Computed values

Task: estimate the r²SCAN+U result for orthorhombic magnesium manganese oxide Mg3MnO4 [Pmmm].
Answer: Vzz at the Mn nucleus -1.69 ×10²¹ V/m², Mn-site field-gradient asymmetry parameter 0.86, size of the Mn NMR quadrupolar coupling CQ 13.5 MHz and Mn NQR frequency ν_NQR (highest line) 3.64 MHz

Task: estimate the r²SCAN+rVV10 result for trigonal Cd2GeCl6 [P-31m].
Answer: Vzz at the Cd nucleus 1.75 ×10²¹ V/m², Cd-site field-gradient asymmetry parameter 0.00, Vzz at the Ge nucleus 1.48 ×10²¹ V/m², Ge-site field-gradient asymmetry parameter 0.00, size of the Ge NMR quadrupolar coupling CQ 7.03 MHz and Ge NQR frequency ν_NQR (highest line) 1.17 MHz

Task: estimate the r2SCAN result for monoclinic Au2InBi intermetallic [Pm].
Answer: Vzz at the In nucleus -4.24 ×10²¹ V/m², In-site field-gradient asymmetry parameter 0.07, size of the In NMR quadrupolar coupling CQ 79.2 MHz, In NQR frequency ν_NQR (highest line) 13.2 MHz and Vzz at the Bi nucleus 2.84 ×10²¹ V/m²

Task: estimate the r²SCAN+rVV10 result for monoclinic sodium lithium thorium selenide Na3LiTh2Se6 [C2/m].
Answer: Vzz at the Li nucleus 0.014 ×10²¹ V/m², Li-site field-gradient asymmetry parameter 0.14, size of the Li NMR quadrupolar coupling CQ 0.014 MHz, Li NQR frequency ν_NQR (highest line) 0.007 MHz, Vzz at the Th nucleus 7.10 ×10²¹ V/m² and Th-site field-gradient asymmetry parameter 0.09